ZrTeSeCl2 (space group Cm) by r2SCAN (remark: doubtful: it includes the strain energy of another functional's geometry) → formation energy referenced to the C2/m phases of ZrSe₂Cl₂ and ZrTe₂Cl₂ -6.023 meV per atom